Calculated properties

| Compound | Symmetry | Functional | Result |
|---|---|---|---|
| A7 Sb | - | PBE | unit cell volume (hexagonal axes) 190.8 Å³; number of atoms in the cell 6 |
| YScN2 | I4_1/amd | PBEsol | unit-cell volume (16 atoms) 204.4 Å³; volume per atom 12.77 Å³ |
| PbGa2O4 | Fd-3m | HSE06 | volume of the unit cell (Z = 8) 712.5 Å³ |
| chalcopyrite CuAlSe2 | - | PBEsol | volume of the unit cell (Z = 4) 340.5 Å³ |